DFT results

Compound & Symmetry & Theory & Result \\
\hline
Na$_2$DyMoO$_4$(PO$_4$) & Ibca, no. 73 & r2SCAN meta-GGA & 5d-projected electron count per Dy site in the occupied bands 1.2; mean energy of the filled dysprosium 5d states measured from the valence band edge -2.91 eV; 4d-projected electron count per Mo site in the occupied bands 3.4; mean energy of the filled molybdenum 4d states measured from the valence band edge -3.23 eV; 3p-projected electron count per P site in the occupied bands 1.0; mean energy of the filled phosphorus 3p states measured from the valence band edge -4.67 eV \\
AgPtCu$_4$ & F$\bar{4}$3m, no. 216 & HSEsol+SOC & calculated energy band gap 0.0 eV \\
C$_{13}$H$_{12}$Cl$_2$O$_6$Zn & P$\bar{1}$, no. 2 & r2SCAN+rVV10 & electric field gradient V$_{zz}$ at Zn 6.56 ×10²¹ V/m²; asymmetry parameter of the electric field gradient at Zn 0.32; Zn quadrupolar coupling constant C$_Q$ (absolute value) 19.4 MHz; highest Zn NQR frequency 5.69 MHz \\
Ba3As2S8 & P-3m1 & r2SCAN+rVV10 & K$_0$ 38 GPa \\